Simulation summary

| Crystal | Space group | Case | Method | Result |
|---|---|---|---|---|
| CdInVCl6 | C2 | - | r2SCAN+U+rVV10 | net moment 0.22 μB per atom |
| GaAlP2 | R3m | P 2p core level, reference: CoP, in space group 62 | DFT-r2SCAN | binding energy from the valence band top 127.58 eV; binding energy shift -1.92 eV; initial state part of the shift -2.56 eV; screening part of the shift 0.64 eV |
| Ba7PbAl16O32 | No. 143 | - | r2SCAN0 | computed band gap 7.01 eV |
| G-phase Zr6Ni16Si7 | - | - | DFT-r2SCAN | resistivity at 300 K 71.0 μΩ cm |